First-principles data

Crystal	Space group	Theory	Remark	Result
monoclinic La5Zn intermetallic	C2/m, #12	r²SCAN	-	magnetic moment per formula unit 0.00 μB
orthorhombic CKNO5	Amm2, #38	GGA-PBEsol	-	total magnetic moment 0.00 μB per formula unit
trigonal AgGaK3Mg4S9Se3Y3	P3, #143	r²SCAN	-	magnetic moment 0.00 μB/formula unit
pseudo-hollandite Cr5Se8Tl	-	DFT-LDA	in its own antiferromagnetic order	net moment 0.00 μB/formula unit
hexagonal BaO4SiZn	P63, #173	r²SCAN	-	net moment 0.00 μB/formula unit
rhombohedral AsCdInS	R3m, #160	r2SCAN+rVV10	-	total magnetic moment per formula unit 0.00 Bohr magnetons
trigonal Ac3AsPm2S3	P3m1, #156	r²SCAN	4f moments left out; the magnetic order is undecided	net moment per formula unit 1.36 μB
Ca3O2(CN2)	P-3m1	r²SCAN	-	magnetic moment 0.00 μB/formula unit
GaF3	Fd-3m	r²SCAN	-	magnetic moment per formula unit 0.00 μB
triclinic chromium manganese oxide (Cr3Mn3O8)	P-1, #2	PBE+U	another spin order may be lower	magnetic moment 0.99 μB/formula unit
monoclinic GeO4W	C2/m, #12	r2SCAN+rVV10	-	total magnetic moment per formula unit 0.00 Bohr magnetons
rhombohedral Co3Cu intermetallic	R-3m, #166	AM05	other calculations of this phase find no net moment	total spin moment per formula unit 4.79 μB